Calculated properties

molybdenum oxytrichloride (P21/c, no. 14); r²SCAN+rVV10; cell volume: 455.2 Å³; number of formula units Z: 4
Ti3HfC4 (R-3m, no. 166); DFT (r2SCAN); cell volume (hexagonal axes): 257.8 Å³; number of formula units Z: 3; volume per atom: 10.74 Å³
In2CuNaS4 (I-4, no. 82); DFT (r2SCAN); cell volume (16 atoms): 379.7 Å³
In4CuK3Se8 (P21, no. 4); r²SCAN+rVV10; cell volume: 892.8 Å³; number of formula units Z: 2
C13H12Cl2FeN3O3 (P-1, no. 2); r²SCAN+rVV10; cell volume (68 atoms): 716.7 Å³
Ti2CeB2 (I4/mmm, no. 139); DFT (r2SCAN); cell volume: 144.1 Å³; number of atoms in the cell: 10
CoIrZrHf (F-43m, no. 216); r²SCAN+rVV10 (remark: not the ground state); cell volume (Z = 4): 270.7 Å³
MoPd (Pmma); DFT-PBEsol; cell volume: 58.74 Å³; number of formula units Z: 2; volume per atom: 14.68 Å³
Al2Ru3Nb (P-3m1, no. 164); PET-MAD-S 1.6 (machine-learned potential); cell volume (Z = 1): 84.82 Å³
Pb2Ru2Sr (I4/mmm, no. 139); DFT (LDA); cell volume (10 atoms): 232.6 Å³
MoSeTe (P-3m1, no. 164); optB88-vdW; cell volume (Z = 2): 140.5 Å³
NiAlPr2O6 (R-3, no. 148); DFT-PBEsol; cell volume (hexagonal axes): 324.0 Å³; number of atoms in the cell: 30; volume per atom: 10.80 Å³